Simulation summary

Experimentally, Nb2O5 (phase not stated) has an electron mass of 3 m_e (density-of-states). When M-niobium(V) oxide [I4/mmm, #139] is calculated with r2SCAN+rVV10, the me* is 0.52 m_0.

We ran r2SCAN+rVV10 on CsCuZnTe2 [Cmme, #67] and found that its me* is 0.41 m_0.

We ran optPBE-vdW on tantalum dioxide [I41/a, #88] and found that its me* is 1.37 m_0.

When KAl9O14 [P21/c, #14] is calculated with r²SCAN, the me* is 0.44 m_0.